Calculated properties

Compound, Symmetry, Theory, Drude plasma energy ħΩ_p [eV], rms electron group velocity at E_F [×10⁵ m/s], Resistivity–mean free path product (ρλ) [×10⁻¹⁶ Ω m²], Smallest principal plasma frequency [eV], Largest intraband plasma frequency [eV], ρλ product along the best axis [×10⁻¹⁶ Ω m²]
Pd7AgAs2, I4/mmm, r²SCAN, 4.34, 5.18, 15.6, 4.01, 4.95, 13.1
Fe2ZrIn, Pmma, r²SCAN, 2.59, 2.88, 23.2, 1.14, 3.10, 16.9
Ir2Zn3Sn2, P6_3/mmc, r²SCAN, 5.38, 6.91, 12.2, 3.95, 5.96, 10.0
CaNiRhP2, I-4m2, r²SCAN, 3.48, 3.70, 17.9, 2.68, 4.69, 10.9
ZnMn3N2, P6_3/mmc, r²SCAN, 2.59, 3.07, 24.6, 2.13, 2.79, 21.8
AgZn2Al6, C2/c, r²SCAN, 6.95, 9.58, 10.4, 6.34, 7.55, 9.24
Ta2FeCo3, R-3m, r²SCAN, 3.11, 2.35, 13.9, 3.06, 3.20, 13.2
W6Mo5Mn, P-1, r²SCAN, 3.99, 4.28, 14.5, 3.56, 4.34, 12.7
La2Pd4CuP3, P-4m2, r²SCAN, 3.51, 4.90, 20.3, 1.93, 4.07, 15.1
Mn2Pt3Zn, P4/mmm, r²SCAN, 2.98, 4.90, 30.4, 2.72, 3.44, 22.6
Cu2InSeS2, Cc, r²SCAN, 2.65, 3.41, 25.5, 2.37, 3.03, 19.4
ZrTi2Se4, C2/m, r²SCAN, 1.77, 2.63, 43.1, 0.98, 2.44, 23.4